In3GaAsSb3 (R3m)
functional: PBEsol
bulk modulus K: 47 GPa

Sc12Fe6Bi (Im-3)
functional: r2SCAN
volumetric mass density: 4.73 g/cm3

Mg4Te3S (Pmn2_1), electrons in the conduction band
functional: r2SCAN + SOC
thermoelectric power at 600 K and a carrier density of 1e+18 cm⁻³: -395 μV/K
thermoelectric power at 600 K and a carrier density of 1e+19 cm⁻³: -207 μV/K
thermoelectric power at 600 K and a carrier density of 1e+20 cm⁻³: -82 μV/K

LaPd9In2 (P4/mmm)
functional: r2SCAN
R(450 nm): 53 %
R(550 nm): 60 %
R(633 nm): 55 %
R(650 nm): 55 %

YSc2Zr (Amm2)
functional: r2SCAN
shortest Sc–Sc distance: 3.00 Å
first-neighbor distance r(Y–Sc): 3.17 Å
first-neighbor distance r(Sc–Zr): 3.23 Å

MgHfZr2 (R-3m)
functional: r2SCAN
hafnium 5d occupation number per atom: 3.0
normalized first moment of the occupied Hf 5d projected density of states about E_F: -1.50 eV
zirconium 4d occupation number per atom: 3.2
normalized first moment of the occupied Zr 4d projected density of states about E_F: -1.35 eV

KVCl6 (F-43m), +2% uniaxial strain along [111]
functional: HSE06
calculated direct band gap: 2.014 eV
E(ε) − E(0): 0.190 meV atom⁻¹
σ (uniaxial, tension positive): 0.140 GPa

Rb2NaGdF6 (Fm-3m)
functional: HSE06
calculated min. direct gap: 8.35 eV

HfNi7P2 (I4/mmm)
functional: r2SCAN
mean Bader effective charge Q_B of Hf: 1.62 e
mean Bader effective charge Q_B of Ni: -0.12 e
mean Bader effective charge Q_B of P: -0.39 e

FrAm2Cl8 (C2/m)
functional: r2SCAN+rVV10
remark: One compound that might be among its lowest competing phases, Fr3Am5Cl18 (structure by analogy, space group P-6, with 26 atoms in its primitive cell), went uncalculated, so the energy above the hull may be too low
E_above_hull: 20 meV atom⁻¹

Mn3Co4Ga (I4/mmm)
functional: r2SCAN
imaginary part of the interband dielectric function at 0.5 eV: 98
imaginary part of the interband dielectric function at 0.75 eV: 51
imaginary part of the interband dielectric function at 1 eV: 29
imaginary part of the interband dielectric function at 1.25 eV: 17
imaginary part of the interband dielectric function at 1.5 eV: 12

C8H10CdClN5O2S2 (P2_1)
functional: r2SCAN+rVV10
nitrogen 2p occupation number per atom: 3.9
barycentre of the filled part of the N 2p band referenced to the valence band edge E_v: -5.75 eV
hydrogen 1s occupation number per atom: 0.5
barycentre of the filled part of the H 1s band referenced to the valence band edge E_v: -7.53 eV
sulfur 3p occupation number per atom: 3.8
barycentre of the filled part of the S 3p band referenced to the valence band edge E_v: -4.27 eV